Simulation summary

- tetragonal Ca3BN3 in P4/mmm, tetragonal: r²SCAN theoretical energy gap 0.9 eV